Bi2AsSe (R-3m) by r2SCAN+D3(BJ)+SOC (remark: doubtful: it includes the strain energy of another functional's geometry) → formation energy from the elements -0.09 eV atom⁻¹